First-principles data

formula  symmetry  method  result
PdGa₇  Fm3̄m  PET-OMAD-S (machine-learned potential)  unit cell volume (Z = 4) 533.0 Å³
BaRhAl₄  Pmma  r²SCAN  unit cell volume 258.8 Å³; number of formula units Z 2; volume per atom 21.57 Å³